Computed values

Ta2W in Cmcm, orthorhombic by r2SCAN meta-GGA → plasma energy ħω_p 6.63 eV, rms Fermi velocity ⟨v_F²⟩^(1/2) 5.96 ×10⁵ m/s, resistivity–mean free path product (ρλ) 7.16 ×10⁻¹⁶ Ω m², lowest plasma frequency ωp 5.72 eV, maximum plasma frequency 7.64 eV, figure of merit ρλ along the optimal transport axis 5.29 ×10⁻¹⁶ Ω m²
Au4Ca2Zn3 in Cmce, orthorhombic by r2SCAN meta-GGA → plasma energy ħω_p 4.32 eV, rms Fermi velocity ⟨v_F²⟩^(1/2) 6.54 ×10⁵ m/s, resistivity–mean free path product (ρλ) 18.6 ×10⁻¹⁶ Ω m², lowest plasma frequency ωp 3.48 eV, maximum plasma frequency 5.23 eV, figure of merit ρλ along the optimal transport axis 13.2 ×10⁻¹⁶ Ω m²
Cu4GaSn3Sr2 in P-4m2, tetragonal by r2SCAN meta-GGA → plasma energy ħω_p 5.48 eV, rms Fermi velocity ⟨v_F²⟩^(1/2) 7.82 ×10⁵ m/s, resistivity–mean free path product (ρλ) 13.3 ×10⁻¹⁶ Ω m², lowest plasma frequency ωp 4.89 eV, maximum plasma frequency 5.75 eV, figure of merit ρλ along the optimal transport axis 11.8 ×10⁻¹⁶ Ω m²
PtAg2 in P-3m1 by r2SCAN meta-GGA → plasma energy ħω_p 7.11 eV, rms Fermi velocity ⟨v_F²⟩^(1/2) 9.49 ×10⁵ m/s, resistivity–mean free path product (ρλ) 9.48 ×10⁻¹⁶ Ω m², lowest plasma frequency ωp 5.77 eV, maximum plasma frequency 7.69 eV, figure of merit ρλ along the optimal transport axis 7.94 ×10⁻¹⁶ Ω m²
Cu4Ge4Zr3 in Immm, orthorhombic by r2SCAN meta-GGA → plasma energy ħω_p 3.41 eV, rms Fermi velocity ⟨v_F²⟩^(1/2) 4.01 ×10⁵ m/s, resistivity–mean free path product (ρλ) 18.7 ×10⁻¹⁶ Ω m², lowest plasma frequency ωp 3.08 eV, maximum plasma frequency 3.85 eV, figure of merit ρλ along the optimal transport axis 14.6 ×10⁻¹⁶ Ω m²
InPtTe4 in C2/m, monoclinic by r2SCAN+rVV10 → plasma energy ħω_p 3.55 eV, rms Fermi velocity ⟨v_F²⟩^(1/2) 5.90 ×10⁵ m/s, resistivity–mean free path product (ρλ) 24.1 ×10⁻¹⁶ Ω m², lowest plasma frequency ωp 3.29 eV, maximum plasma frequency 3.98 eV, figure of merit ρλ along the optimal transport axis 19.9 ×10⁻¹⁶ Ω m²
Sb2ScZr2 in P4/mbm, tetragonal by r2SCAN meta-GGA → plasma energy ħω_p 1.77 eV, rms Fermi velocity ⟨v_F²⟩^(1/2) 2.30 ×10⁵ m/s, resistivity–mean free path product (ρλ) 37.9 ×10⁻¹⁶ Ω m², lowest plasma frequency ωp 1.31 eV, maximum plasma frequency 2.43 eV, figure of merit ρλ along the optimal transport axis 20.6 ×10⁻¹⁶ Ω m²
CaIn4Pd2Rh in R-3m, rhombohedral by r2SCAN meta-GGA → plasma energy ħω_p 4.80 eV, rms Fermi velocity ⟨v_F²⟩^(1/2) 6.74 ×10⁵ m/s, resistivity–mean free path product (ρλ) 15.2 ×10⁻¹⁶ Ω m², lowest plasma frequency ωp 3.16 eV, maximum plasma frequency 5.44 eV, figure of merit ρλ along the optimal transport axis 12.3 ×10⁻¹⁶ Ω m²
CuZn in C2/m, monoclinic by r2SCAN meta-GGA → plasma energy ħω_p 8.91 eV, rms Fermi velocity ⟨v_F²⟩^(1/2) 12.4 ×10⁵ m/s, resistivity–mean free path product (ρλ) 7.95 ×10⁻¹⁶ Ω m², lowest plasma frequency ωp 8.78 eV, maximum plasma frequency 9.00 eV, figure of merit ρλ along the optimal transport axis 7.69 ×10⁻¹⁶ Ω m²
MnNi9V2 in P4/mmm, tetragonal by r2SCAN meta-GGA → plasma energy ħω_p 2.15 eV, rms Fermi velocity ⟨v_F²⟩^(1/2) 2.52 ×10⁵ m/s, resistivity–mean free path product (ρλ) 34.0 ×10⁻¹⁶ Ω m², lowest plasma frequency ωp 1.77 eV, maximum plasma frequency 2.31 eV, figure of merit ρλ along the optimal transport axis 29.3 ×10⁻¹⁶ Ω m²
Ir2RhV in Ama2, orthorhombic by r2SCAN meta-GGA → plasma energy ħω_p 4.80 eV, rms Fermi velocity ⟨v_F²⟩^(1/2) 5.50 ×10⁵ m/s, resistivity–mean free path product (ρλ) 12.2 ×10⁻¹⁶ Ω m², lowest plasma frequency ωp 4.64 eV, maximum plasma frequency 5.07 eV, figure of merit ρλ along the optimal transport axis 10.5 ×10⁻¹⁶ Ω m²
Ti3CPN in P-3m1 by r2SCAN meta-GGA → plasma energy ħω_p 2.58 eV, rms Fermi velocity ⟨v_F²⟩^(1/2) 3.68 ×10⁵ m/s, resistivity–mean free path product (ρλ) 29.4 ×10⁻¹⁶ Ω m², lowest plasma frequency ωp 2.39 eV, maximum plasma frequency 2.67 eV, figure of merit ρλ along the optimal transport axis 27.7 ×10⁻¹⁶ Ω m²